First-principles data

## monoclinic Ga5AlN6 (space group Pm, monoclinic)
PET-OMat-S (machine-learned potential) results
unit-cell volume (Z = 1): 138.7 Å³

## TaBrCl (space group P3m1)
HSE06+D3(BJ) results
remark: doubtful: the cells may be in different spin or electronic states, so their differences needn't come from the stated change
unit-cell volume (3 atoms): 58.56 Å³

## tetragonal BNO4 (space group I-4, tetragonal)
DFT-PBEsol results
unit-cell volume: 96.25 Å³
number of formula units Z: 2
volume per atom: 8.021 Å³

## orthorhombic RhCu5 (space group Amm2, orthorhombic)
DFT-PBEsol results
unit-cell volume: 143.4 Å³
number of atoms in the cell: 12